DFT results

Q: What does DFT-r2SCAN give for B2 LiTl?
A: The density is 8.57 g/cm³, the cohesive energy is 2.08 eV/atom and the states at Fermi level is 0.33 per eV per atom.

Q: What does DFT-r2SCAN give for Sr3Zn2Ge2 (space group Immm)?
A: The density is 4.55 g/cm³, the cohesive energy is 2.76 eV/atom and the states at Fermi level is 0.42 per eV per atom.

Task: estimate the DFT-r2SCAN result for orthorhombic SiS2 (space group Ibam).
Answer: density 1.92 g/cm³, energy above competing phases -440 meV/atom and cohesive energy 4.28 eV/atom
Experiment gives it a density of 2.04 g/cm³ (orthorhombic) and a cohesive energy of 4.21 eV per atom (heats of formation).

Task: estimate the r2SCAN+rVV10 result for RbAu (space group Pm-3m).
Answer: density 7.17 g/cm³, energy above competing phases 20 meV/atom and cohesive energy 2.56 eV/atom
As measured, it has a density of 6.78 g/cm³ (CsCl type).

Task: estimate the DFT-r2SCAN result for Sr2MgMn2P2O2 (space group R-3m).
Answer: density 3.67 g/cm³, energy above competing phases 261 meV/atom, cohesive energy 4.31 eV/atom and states at Fermi level 0.21 per eV per atom

Task: estimate the rev-vdW-DF2 result for PbSc2Br8 (space group P2).
Answer: density 4.42 g/cm³

Task: estimate the DFT-r2SCAN result for Na2MnRhP2 (space group P4/nmm).
Answer: density 4.06 g/cm³, energy above competing phases 13 meV/atom, cohesive energy 3.63 eV/atom and states at Fermi level 0.51 per eV per atom

Task: estimate the r2SCAN+rVV10 result for K2PdP2 (space group Cmcm).
Answer: density 3.18 g/cm³, energy above competing phases -64 meV/atom and cohesive energy 3.30 eV/atom
Experiment gives it a density of 3.142 g/cm³ (K2PdAs2 type, X-ray).

Task: estimate the DFT-r2SCAN result for SrPbCu2O4 (space group I4mm).
Answer: density 7.44 g/cm³, energy above competing phases 80 meV/atom and cohesive energy 4.36 eV/atom

Task: estimate the r2SCAN+rVV10 result for BaPtCd (space group P4/nmm).
Answer: density 9.22 g/cm³, energy above competing phases 48 meV/atom, cohesive energy 3.86 eV/atom and states at Fermi level 0.22 per eV per atom

Task: estimate the DFT-r2SCAN result for Yb2Tl (space group P6_3/mmc).
Answer: density 10.62 g/cm³, cohesive energy 2.46 eV/atom and states at Fermi level 1.982 per eV per atom

Task: estimate the DFT-PBEsol result for SrMg2As2 (space group P-3m1).
Answer: density 3.860 g/cm³, mean distance to the nearest neighbour 2.770 Å, lattice constant a 4.400 Å, lattice constant c 7.341 Å and mean distance from the As site to its 4 nearest neighbours 2.681 Å

Task: estimate the r2SCAN+rVV10 result for ThCoBi (space group F-43m).
Answer: density 11.70 g/cm³, energy above competing phases 62 meV/atom and cohesive energy 5.08 eV/atom

Task: estimate the r2SCAN+rVV10 result for Rb2PtBr5 (space group I4/mmm).
Answer: density 4.61 g/cm³ and cohesive energy 3.10 eV/atom

Task: estimate the r2SCAN+U result for Mn2RuO6 (space group P4_2/mnm).
Answer: density 5.75 g/cm³, energy above competing phases -12 meV/atom and states at Fermi level 0.16 per eV per atom

Task: estimate the DFT-r2SCAN result for NaN3 (space group R-3m).
Answer: density 1.88 g/cm³, energy above competing phases -18 meV/atom and cohesive energy 3.99 eV/atom
When NaN3 (R-3m) is measured, the density is 1.846 g/cm³ (hexagonal, 293 K).